Calculated properties

## Ba3Bi2TeO9 (space group P-3c1)
vdW-DF3-opt2 results
cell volume V: 495.3 Å³
number of formula units Z: 2
volume per atom: 16.51 Å³

## Tl2UO4 (space group Cmce)
r²SCAN results
cell volume V: 531.4 Å³
number of formula units Z: 4

## TaRu5Si4 (space group P4/mmm)
MACE-MPA-0 (machine-learned potential) results
cell volume V (Z = 1): 133.3 Å³

## WZ InP
MACE-MPA-0+D3(BJ) (machine-learned potential) results
cell volume V: 103.5 Å³
number of atoms in the cell: 4
volume per atom: 25.89 Å³